BaSrHf2O6 (Fm-3m) was studied in PET-OMAD-S (machine-learned potential), where its unit cell volume equals 561.6 Å³ and its number of atoms in the cell equals 40.
Within PBE+D3(BJ), GaIn₃P₂Sb₂ (#38) is found to have a volume of the conventional unit cell of 461.4 Å³ and a number of formula units Z of 2.
Li2RaGeTe3Se (Cm) was studied in PET-MAD-S 1.6 (machine-learned potential), where its unit cell volume equals 518.0 Å³ and its number of formula units Z equals 2.
Ga16RhSn6TaO40 (P1) was studied in r²SCANh, where its volume of the unit cell equals 757.8 Å³, its number of formula units Z equals 1 and its volume per atom equals 11.84 Å³.
AlFeU (#189) was studied in PET-OMat-S (machine-learned potential), where its cell volume V (Z = 3) equals 147.4 Å³.
Within PBEsol, N₃WY (#15) is found to have a volume of the conventional unit cell (Z = 8) of 587.0 Å³.
CNb₆P₂ (#12) was studied in SevenNet-l3i5 (machine-learned potential), where its unit-cell volume equals 279.8 Å³ and its number of atoms in the cell equals 18.
AlAuIP (#160) was studied in PBE+D3(BJ), where its unit cell volume (hexagonal axes) equals 255.4 Å³ and its number of atoms in the cell equals 12.
InNb₂Sn (#6) was studied in r2SCAN, where its unit cell volume (Z = 18) equals 1549 Å³.
Within r²SCAN+rVV10, BiLaPdS₅ (#4) is found to have a unit cell volume of 346.9 Å³ and a number of atoms in the cell of 16.
AlCs₂GdTe₄ (#121) was studied in r²SCAN+rVV10, where its unit cell volume equals 625.4 Å³, its number of atoms in the cell equals 16 and its volume per atom equals 39.09 Å³.
Br₄HgLi₂ (#82) was studied in r²SCAN+SOC, where its cell volume equals 407.6 Å³, its number of atoms in the cell equals 14 and its volume per atom equals 29.12 Å³.